Simulation summary

MoNb$_{15}$ (Cmmm, no. 65); r2SCAN meta-GGA; volume of the unit cell 570.9 Å³; number of atoms in the cell 32